Simulation summary

| Formula | Space group | Theory | Result |
|---|---|---|---|
| AgCdIrH6 | F-43m, cubic | BLYP+D3(BJ)+SOC | unit cell volume (Z = 4) 327.7 Å³; volume per atom 9.102 Å³ |
| Zn3Cd2S3Se2 | Immm, orthorhombic | MACE-MPA-0 (machine-learned potential) | unit cell volume 388.4 Å³; number of formula units Z 2; volume per atom 19.42 Å³ |
| BaCa2MgSi2O8 | P-3, trigonal | HSE06 | volume of the unit cell (Z = 1) 173.7 Å³ |
| MgCoNi | Cmcm, orthorhombic | r2SCAN | cell volume V 314.4 Å³; number of formula units Z 8 |
| Ba2In | Pnma | PET-OMat-S (machine-learned potential) | unit cell volume (Z = 4) 541.9 Å³ |
| Ga2B2AsPSb2 | C2, monoclinic | B3PW91 | unit cell volume (16 atoms) 314.1 Å³ |
| Hf2CO | R-3m, rhombohedral | PBEsol | volume of the conventional unit cell (hexagonal axes, Z = 3) 144.1 Å³ |
| CdAl2PoTe3 | P3m1 | HSE06+D3 | cell volume (Z = 1) 215.0 Å³ |
| β-NaFeO2-type lithium gallium sulfide | - | r2SCAN | unit cell volume (16 atoms) 321.0 Å³ |
| TiRuSi | Pnma | r2SCAN | unit-cell volume 173.4 Å³; number of atoms in the cell 12 |
| Ca2Pt7GaSi3 | I-4m2, tetragonal | r2SCAN | unit cell volume (Z = 2) 445.9 Å³ |
| MgZn3O4 | Cm, monoclinic | r2SCAN | unit cell volume 379.3 Å³; number of formula units Z 4 |
| YNaPb2S4 | P2/m, monoclinic | PET-MAD-S 1.6 (machine-learned potential) | unit cell volume (Z = 1) 195.8 Å³; volume per atom 24.48 Å³ |
| Mo4Al3 | Fmmm, orthorhombic | MACE-MPA-0 (machine-learned potential) | unit cell volume 430.6 Å³; number of formula units Z 4; volume per atom 15.38 Å³ |
| MnRuBi3 | Cmmm, orthorhombic | MACE-MPA-0 (machine-learned potential) | volume of the conventional unit cell (Z = 4) 504.8 Å³ |
| La2O2ClI | P4mm | HSE06 | unit cell volume 142.8 Å³; number of formula units Z 1 |